Simulation summary

Sc2Ir5Sn (Pbam) by r2SCAN → energy above hull (E_hull) 0.0 meV atom⁻¹, cohesive energy Ec 6.60 eV/atom, density of states at the Fermi energy 0.40 per eV per atom, Sommerfeld parameter γ from the bare DOS at EF 7.60 mJ/(mol K²), mass density 15.4 g/cc, formation enthalpy with spin-orbit coupling -0.716 eV/atom
PbMgOsO6 (P312) by r2SCAN → energy above hull (E_hull) 27 meV atom⁻¹, cohesive energy Ec 4.79 eV/atom, density of states at the Fermi energy 0.07 per eV per atom, Sommerfeld parameter γ from the bare DOS at EF 1.35 mJ/(mol K²), mass density 7.28 g/cc, formation enthalpy with spin-orbit coupling -1.450 eV/atom
ordered GeSe0.2S0.8 (C2/m) by r2SCAN → energy above hull (E_hull) 156 meV atom⁻¹, cohesive energy Ec 3.51 eV/atom, density of states at the Fermi energy 0.003 per eV per atom, Sommerfeld parameter γ from the bare DOS at EF 0.012 mJ/(mol K²), mass density 4.68 g/cc
Ca2Pd4As3 (I-4m2) by r²SCAN, harmonic → r2SCAN ratio of the top to the bottom of the first phonon gap (1 if gapless) 1, zero-point vibrational energy (ZPVE) from the r2SCAN meta-GGA 26.4 meV atom⁻¹, harmonic vibrational entropy at 298 K from r2SCAN 344.7 J/(mol K)
CaAgSn2 (I4/mmm) by r2SCAN → energy above hull (E_hull) 77 meV atom⁻¹, cohesive energy Ec 3.22 eV/atom, density of states at the Fermi energy 0.25 per eV per atom, Sommerfeld parameter γ from the bare DOS at EF 2.40 mJ/(mol K²), mass density 6.62 g/cc, formation enthalpy with spin-orbit coupling -0.346 eV/atom
TaAsO5 (C2) by r²SCAN, harmonic, at constant volume → molar heat capacity at constant volume at 298 K (harmonic, r²SCAN) 126.0 J/(mol K)
SrCa2SnSe4 (P2/m) by r²SCAN+rVV10 → S_vib at 50 K 43.2 J/(mol K), S_vib at 100 K 124.8 J/(mol K), S_vib at 200 K 242.4 J/(mol K), S_vib at 298 K 318.4 J/(mol K), S_vib at 600 K 455.2 J/(mol K), S_vib at 1000 K 556.0 J/(mol K)
Sc6AuC4 (Cmcm) by r2SCAN → energy above hull (E_hull) 64 meV atom⁻¹, cohesive energy Ec 5.89 eV/atom, density of states at the Fermi energy 0.29 per eV per atom, Sommerfeld parameter γ from the bare DOS at EF 7.5 mJ/(mol K²), mass density 5.06 g/cc, formation enthalpy with spin-orbit coupling -0.617 eV/atom
FeNiPt (Imm2) by r²SCAN, harmonic → r2SCAN ratio of the top to the bottom of the first phonon gap (1 if gapless) 1, zero-point vibrational energy (ZPVE) from the r2SCAN meta-GGA 31.0 meV atom⁻¹, harmonic vibrational entropy at 298 K from r2SCAN 98.7 J/(mol K)
Mg4Pd4Pt5 (I4/m) by r2SCAN → energy above hull (E_hull) 25 meV atom⁻¹, cohesive energy Ec 4.58 eV/atom, density of states at the Fermi energy 0.49 per eV per atom, Sommerfeld parameter γ from the bare DOS at EF 15.1 mJ/(mol K²), mass density 12.49 g/cc, formation enthalpy with spin-orbit coupling -0.583 eV/atom
BaAg2Sb2 (P4/nmm) by r²SCAN+rVV10 → energy above hull (E_hull) 6 meV atom⁻¹, cohesive energy Ec 3.41 eV/atom, density of states at the Fermi energy 0.33 per eV per atom, Sommerfeld parameter γ from the bare DOS at EF 3.85 mJ/(mol K²), mass density 7.40 g/cc, formation enthalpy with spin-orbit coupling -0.578 eV/atom
LaNbPO (P4/nmm), (100) slab, 10.0 Å thin film by PBEsol+DMFT → Sommerfeld coefficient γ 6.992 mJ/(mol K²)
HfTaAl2 (Cmmm) by PBEsol → wavenumber of the lowest-lying optical phonon at the Brillouin zone centre (negative if imaginary) 71.93 cm-1, directionally averaged linear coefficient of thermal expansion (CTE) at 300 K 7.849 ×10⁻⁶ K⁻¹, Gruneisen gamma at 300 K 1.472, heat capacity at constant pressure (300 K) 94.20 J/(mol K), S(298.15 K) 124.48 J/(mol K)
Y2Zn17 (P6_3/mmc) by r2SCAN → energy above hull (E_hull) 0.0 meV atom⁻¹, cohesive energy Ec 2.03 eV/atom, density of states at the Fermi energy 0.23 per eV per atom, Sommerfeld parameter γ from the bare DOS at EF 10.5 mJ/(mol K²), mass density 7.29 g/cc
PbVS3 (Cmc2_1), at the lattice parameters of BaVS3 by PBEsol+DMFT → Sommerfeld coefficient γ 29.235 mJ/(mol K²)
GeS2 (P42/nmc) by r²SCAN+rVV10 → CV at 50 K 15.3 J/(mol K), CV at 100 K 34.5 J/(mol K), CV at 200 K 57.0 J/(mol K), CV at 298 K 65.4 J/(mol K), CV at 600 K 72.3 J/(mol K), CV at 1000 K 73.8 J/(mol K) [experimental value: GeS2 (phase not stated): heat capacity = 15.702 cal/(mol K) (298 K)]
SrGaGeH (P3m1) by r2SCAN → CV at 50 K 27.6 J/(mol K), CV at 100 K 52.8 J/(mol K), CV at 200 K 69.2 J/(mol K), CV at 298 K 76.8 J/(mol K), CV at 600 K 90.0 J/(mol K), CV at 1000 K 95.6 J/(mol K)
FeSi2 (P4/mmm) by PBEsol+DMFT → Sommerfeld coefficient γ 2.499 mJ/(mol K²)
Ac4RhIr2 (C2/m) by r2SCAN → energy above hull (E_hull) 6 meV atom⁻¹, cohesive energy Ec 5.52 eV/atom, density of states at the Fermi energy 0.51 per eV per atom, Sommerfeld parameter γ from the bare DOS at EF 8.47 mJ/(mol K²), mass density 10.46 g/cc, formation enthalpy with spin-orbit coupling -0.670 eV/atom
Zr2MnRh (P4/mmm) by PBEsol+DMFT → Sommerfeld coefficient γ 2.768 mJ/(mol K²)
LaPdGa6 (P4/mmm) by r2SCAN → CV at 50 K 74.4 J/(mol K), CV at 100 K 143.2 J/(mol K), CV at 200 K 181.6 J/(mol K), CV at 298 K 191.2 J/(mol K), CV at 600 K 197.6 J/(mol K), CV at 1000 K 198.4 J/(mol K)
LaRu2Ga2 (I4/mmm) by PBEsol+DMFT → Sommerfeld coefficient γ 8.775 mJ/(mol K²)
Ir2Co3 (I4/mmm) by PBEsol+DMFT → Sommerfeld coefficient γ 67.95 mJ/(mol K²)
hafnon (HfSiO4) by r²SCAN, quasi-harmonic to first order, at constant pressure, with the electrons' part, if any → r2SCAN isobaric heat capacity at 300 K 100.2 J/(mol K)